LiMgSn in P-62m was studied in DFT (PBEsol), where its ρ equals 3.88 g/cc and its electronic density of states at the Fermi level N(EF) equals 0.16 per eV per atom.